DFT results

Compound	Space group	System	Theory	Remark	Result
Ir2NbHfCa	I-4m2, no. 119	lattice parameters set to CaTiNbIr2 values	vdW-DF-C09	-	electronic density of states near the Fermi level (within about 0.2 eV) 0.522 states/eV per atom
SrAg2PbS4	I-42m	+1.5% uniaxial strain along [100]	WC	-	electronic density of states near the Fermi level (within about 0.2 eV) 0.573 states/eV per atom; E_strain 1.330 meV per atom; applied uniaxial stress (σ > 0 for tension) 1.220 GPa
SnCdAsSb	R3m, no. 160	uniaxial [0001] strain of +3%	BLYP	-	electronic density of states near the Fermi level (within about 0.2 eV) 0.106 states/eV per atom; E_strain 4.475 meV per atom; applied uniaxial stress (σ > 0 for tension) 1.285 GPa
LaCoPb	P4/nmm	-	WC	-	electronic density of states near the Fermi level (within about 0.2 eV) 0.981 states/eV per atom; spin polarization near the Fermi level -10.01 %; largest local spin magnetic moment μ_spin 0.884 μB
Ti2Hf3Se8Te2	Cm, no. 8	2D sheet, number of layers: 2	rVV10	-	electronic density of states near the Fermi level (within about 0.2 eV) 0.265 states/eV per atom
CdAgY2	P4/mmm, no. 123	+2.4% (001) biaxial strain	r2SCAN	-	electronic density of states near the Fermi level (within about 0.2 eV) 0.693 states/eV per atom; ⟨vF⟩ 4.164 10⁵ m/s; ⟨σ∥⟩ (tension positive) 2.355 GPa
Sc4BiSe3	I4/mmm	-	BEEF-vdW	-	electronic density of states near the Fermi level (within about 0.2 eV) 0.611 states/eV per atom
GaFe2Mn	Fm-3m, no. 225	lattice parameters set to MnFe2Si values	r2SCAN	-	electronic density of states near the Fermi level (within about 0.2 eV) 1.154 states/eV per atom; ⟨vF⟩ 1.775 10⁵ m/s; spin polarization near the Fermi level -35.22 %; largest local spin magnetic moment μ_spin 2.196 μB
Nb2As2P	Cm, no. 8	-	HSE12	-	electronic density of states near the Fermi level (within about 0.2 eV) 0.365 states/eV per atom
Mo3V4	R-3m, no. 166	-	WC	-	electronic density of states near the Fermi level (within about 0.2 eV) 0.872 states/eV per atom
HfY3Mg2	P4/mmm, no. 123	-	PBEsol	-	electronic density of states near the Fermi level (within about 0.2 eV) 1.068 states/eV per atom; isotropic shear modulus μ (Hill approximation) 27.07 GPa; Hill Young's modulus EH 68.35 GPa; C11 81.47 GPa; C12 21.94 GPa; C13 40.41 GPa
Ni6PdPt2	P42/mnm, no. 136	(100) surface, 11.5 Å slab	r2SCAN	-	electronic density of states near the Fermi level (within about 0.2 eV) 0.917 states/eV per atom; spin polarization near the Fermi level -67.74 %; largest local spin magnetic moment μ_spin 1.095 μB
La2PTe	R-3m	-	r²SCAN+SOC	-	electronic density of states near the Fermi level (within about 0.2 eV) 0.436 states/eV per atom; ⟨vF⟩ 5.195 10⁵ m/s
Mn3Cu	Pmmn	-	r2SCAN	doubtful	electronic density of states near the Fermi level (within about 0.2 eV) 0.726 states/eV per atom; spin polarization near the Fermi level -37.29 %; largest local spin magnetic moment μ_spin 2.918 μB
Cu7Ag2	Immm, no. 71	-	HSE06	-	electronic density of states near the Fermi level (within about 0.2 eV) 0.260 states/eV per atom
SnIrHf	P-62m, no. 189	-	BLYP	-	electronic density of states near the Fermi level (within about 0.2 eV) 0.188 states/eV per atom